DFT results

pyrite-type germanium oxide
functional: r²SCAN
magnetic moment per atom: 0.00 μB per atom

YBiTa2O8 (P2), wavelength: 1064
functional: at 1064 nm, r2SCAN carried to HSE06's gap by Miller's rule
d_eff (1064 nm, best phase-matching direction): 1.94 pm/V
d_eff²/n³ for phase-matched SHG at 1064 nm: 0.37 pm²/V²
powder d_eff (λ = 1064 nm): 1.51 pm/V
maximum SHG coefficient d for parallel pump and harmonic polarizations at 1064 nm: 2.65 pm/V

Au3Ga (Cmcm)
functional: r²SCAN
mass density: 15.46 g/cc
E_coh per atom: 3.32 eV per atom
density of states at the Fermi energy: 0.349 per eV per atom

ordered Ge0.5Si0.5O2 (Cmmm), +2.4% uniaxial deformation along [100], cell otherwise fixed
functional: GGA-PBE
static dielectric constant ε0: 14.9

Zr(SCN)2S (C2/m)
functional: r2SCAN, of the electrons alone, at long wavelengths
birefringence: 0.769
index of refraction: 2.364

LuNi4Pb (F-43m)
functional: r²SCAN
magnetic moment per atom: 0.00 μB per atom

ordered SrSe0.75S0.25 (Pm-3m)
functional: GGA-PBEsol
cell volume per atom: 29.1 Å^3/atom

caesium thorate (C2/m), temperature: 300
functional: r²SCAN
LTC in the direction of easiest heat flow at 300 K from the phonon Boltzmann equation at the r2SCAN level: 1.34 W m⁻¹ K⁻¹
minimum over directions of the lattice thermal conductivity κl at 300 K from r2SCAN Boltzmann transport: 0.71 W m⁻¹ K⁻¹
ratio of maximum to minimum directional lattice thermal conductivity at 300 K from the Boltzmann transport equation with the r2SCAN functional: 1.88
r2SCAN-BTE orientationally averaged lattice thermal conductivity at 300 K in the isotopically pure limit: 1.04 W m⁻¹ K⁻¹
mean fractional phonon linewidth at T = 300 K from r²SCAN Boltzmann transport calculations: 6.0 %
wave-like tunneling fraction of the lattice thermal conductivity at 300 K from the Boltzmann transport equation with r2SCAN: 28 %

La3Ga (Pm-3m)
functional: GGA-PBEsol
Allen–Dynes logarithmic average frequency: 6.7 meV
London penetration depth λL in the clean limit: 75 nm
superconducting coherence length in the clean limit: 12 nm
superconducting gap variation over the Fermi surface: 19 %
λ⟨ω²⟩: 115 meV²
clean-limit depairing current density: 149 MA/cm²

LiCa3C4 (Immm)
functional: r²SCAN
maximum zone-center phonon frequency without the nonanalytic correction: 1593 cm⁻¹
wavenumber of the softest optical phonon: -51 cm⁻¹

alpha-ditantalum carbide
functional: r²SCAN
remark: without LO-TO splitting
highest Γ-point phonon frequency: 654 cm⁻¹

LiPt3 (P63/mmc)
functional: r²SCAN
bulk modulus B0: 198 GPa